SrCuCmSe₃ [Cmcm, no. 63] / r2SCAN+rVV10 / electron effective mass along [100]: 0.46 m0 / m_e* along b: 0.97 m0 / conduction-band effective mass along c: 1.1 m0
Mn₂AlSi [Pmmm, no. 47] / DFT-r2SCAN / nearest-neighbour spacing d(Mn–Mn): 2.60 Å / nearest-neighbour bond length d(Mn–Si): 2.60 Å / nearest-neighbour bond length d(Mn–Al): 2.64 Å
lithium nitride hydride (Li₄NH) [I4₁/a, no. 88], 300 K / DFT-r2SCAN / median MFP of heat-carrying phonons: 17 nm / κ-weighted median phonon speed: 5.3 km/s / thermal-conductivity-weighted median phonon lifetime: 2.7 ps
KPaAs₂ [R3̄m, no. 166] / r2SCAN+rVV10 / ω_max: 222 cm^-1 / highest LO phonon frequency at Γ: 222 cm^-1 / first moment of the normalized phonon density of states: 129 cm^-1 / Debye temperature Θ_D based on the mean phonon frequency ⟨ω⟩: 248 K / largest phonon band gap: 0 cm^-1 / zero-point energy (ZPE): 24.0 meV/atom
LaPd₄As₂ [Cmmm, no. 65] / DFT-r2SCAN / plasma energy: 4.32 eV / rms Fermi velocity ⟨v_F²⟩^(1/2): 5.58 ×10⁵ m/s / ρ_0 × λ: 15.8 ×10⁻¹⁶ Ω m² / smallest principal plasma frequency: 4.13 eV / ħω_p (max): 4.47 eV / ρλ product along the best axis: 14.7 ×10⁻¹⁶ Ω m²
amorphous La64Sr36 oxide / r2SCAN+rVV10 (remark: a learned potential made the glass) / electronic dielectric constant: 3.89 / ε(0): 20.6
CeRu4P12 [Im-3], on the r2SCAN structure / DFT-HSE06 / theoretical band gap: 0.33 eV [lab value: band gap 0.09 eV (filled skutterudite, resistivity)]
amorphous Sn54In46 oxide / r2SCAN with HSE06's shift (remark: a learned potential made the glass) / n at 633 nm: 2.116
Sr3LuFeO6 [R-3c] / DFT-HSE06 / theoretical band gap: 3.42 eV
Li₂Mg₁₂ScAlO₁₆ [Pmmm, no. 47] / r2SCAN+rVV10 / volume: 9.2 Å³ per atom
Ca₆InN₅ [P6₃/mcm, no. 193] / DFT-r2SCAN / average Bader charge of Ca: 1.42 e / average Bader charge of In: 1.00 e / average Bader charge of N: -1.91 e
MgPSe₂S [C2/m, no. 12], hole transport / r2SCAN with spin–orbit coupling / Seebeck coefficient at room temperature and a carrier concentration of 1e+18 cm⁻³: 583 μV/K / Seebeck coefficient at room temperature and a carrier concentration of 1e+19 cm⁻³: 386 μV/K / Seebeck coefficient at room temperature and a carrier concentration of 1e+20 cm⁻³: 196 μV/K / Seebeck coefficient at room temperature and a carrier concentration of 1e+21 cm⁻³: 50 μV/K
lithium niobite (LiNbO₂) [R3m, no. 160], H interstitial defect (Hᵢ) / r2SCAN with HSE06 band edges / zero-phonon line for hole capture in charge state 0: 1.53 eV / lattice reorganization energy λ (h⁺ capture, initial q = 0): 0.27 eV / mean phonon energy ħω for hole capture at q = 0: 59 meV / lower bound on the electron–phonon coupling strength (Huang–Rhys S) for hole capture at defect charge 0: 4.7 / classical activation barrier to radiationless hole capture at a centre of charge 0: 1.42 eV / PL peak position for radiative hole capture by the 0 charge state: 1.25 eV
TiRuO₄ [Cmmm, no. 65] / DFT-r2SCAN / T_N: 211 K / mean-field transition temperature T_MF: 374 K / Curie–Weiss θ: -438 K / bandwidth of spin-wave excitations: 124 meV / speed of the fastest magnons: 57 km/s / lowest magnon propagation speed: 26 km/s
InAlO₃ [Pna2₁, no. 33] / DFT-r2SCAN / r2SCAN-BTE phonon thermal conductivity at room temperature, maximised over all directions: 3.48 W/(m K)
Ca2Bi2O5 [P-1], holes / r2SCAN with spin–orbit coupling (remark: The holes are so heavy that they may hop rather than move in bands, which the calculation assumes) / maximum power factor per unit relaxation time (PF/τ) at room temperature: 3.9 ×10¹⁰ W/(m K² s) / maximum power factor per unit relaxation time (PF/τ) at 600 K: 4.4 ×10¹⁰ W/(m K² s) / maximum power factor per unit relaxation time (PF/τ) at 900 K: 4.0 ×10¹⁰ W/(m K² s)